Simulation summary

Calculations on Cu$_2$SiSe$_3$ [Cc, no. 9] with r2SCANh yield an energy of formation of -0.41 eV per atom.